Calculations on BaSr3Pd2Au (R3m) with PBEsol yield a volume of the unit cell (hexagonal axes) of 629.4 Å³, a number of formula units Z of 3 and a volume per atom of 29.97 Å³.